Simulation summary

## Sn7Ge (space group P-43m)
PBE results
unit cell volume: 280.7 Å³
number of formula units Z: 1

## Pt3Si2 (space group R-3m)
optPBE-vdW results
unit cell volume (hexagonal axes): 506.3 Å³
number of atoms in the cell: 30

## Pb3Sn2S4Se (space group R3m)
optB88-vdW results
unit cell volume (hexagonal axes): 798.2 Å³
number of formula units Z: 3

## Tl3MnF6 (space group R-3)
PBE+U results
unit cell volume (hexagonal axes): 1231 Å³
number of formula units Z: 6

## InGaAs2 (space group Cm)
LDA results
unit cell volume: 397.0 Å³
number of formula units Z: 4

## RbLiZnS2 (space group C2/c)
OFR2 results
unit cell volume: 434.1 Å³
number of atoms in the cell: 20

## L10 MnPd
HSEsol results
unit cell volume (2 atoms): 29.88 Å³
volume per atom: 14.94 Å³

## MgCd2PClI2 (space group Pm)
MACE-MPA-0 (machine-learned potential) results
unit cell volume: 242.6 Å³
number of formula units Z: 1
volume per atom: 34.65 Å³

## ordered AlAs0.75P0.25 (space group P-43m)
PBEsol results
unit cell volume (8 atoms): 178.2 Å³

## Ca3Pt4Cd8 (space group Fm-3m)
PBEsol results
unit cell volume: 2423 Å³
number of atoms in the cell: 120
volume per atom: 20.19 Å³

## Mn2Ge3 (space group P-3m1)
r²SCAN results
unit cell volume: 83.05 Å³
number of formula units Z: 1

## Sn4SSe3 (space group Pm)
rev-vdW-DF2 results
unit cell volume: 213.5 Å³
number of formula units Z: 1

## arsenolite (arsenic(III) oxide) (space group Fd-3m)
r²SCAN+D4 results
unit cell volume: 1326 Å³
number of formula units Z: 8

## Cs8H3O (space group R-3m)
r²SCAN+rVV10 results
unit cell volume (hexagonal axes, Z = 3): 1776 Å³

## Nb7In2C6 (space group R-3m)
r²SCAN results
unit cell volume (hexagonal axes, 45 atoms): 602.1 Å³

## sodium metaborate (space group Cmc21)
HSE06 results
unit cell volume (Z = 4): 210.7 Å³

## KSbTe2 (space group P63/mmc)
r²SCAN+rVV10 results
unit cell volume (Z = 2): 281.1 Å³

## CsKLaBiSe4 (space group P2/m)
r²SCAN results
unit cell volume: 271.7 Å³
number of formula units Z: 1

## PbAu2Se2 (space group I41/amd)
r²SCAN+rVV10 results
unit cell volume (20 atoms): 510.2 Å³

## Mn2BN (space group P-6m2)
r²SCAN results
unit cell volume (4 atoms): 31.72 Å³

## Si5CGe4 (space group Imm2)
r²SCAN+rVV10 results
unit cell volume (Z = 2): 370.4 Å³

## W5Mo (space group C2/m)
PBEsol results
unit cell volume (Z = 2): 187.6 Å³

## CuMnF4 (space group P21)
r²SCAN+U results
unit cell volume: 135.4 Å³
number of atoms in the cell: 12

## TaTiSi2 (space group R-3m)
PBEsol results
unit cell volume (hexagonal axes, Z = 3): 195.1 Å³